FeBe4Ge [F-43m, No. 216], using the Be4FeSi cell parameters by PET-OMat-S (machine-learned potential) => bulk modulus 195 GPa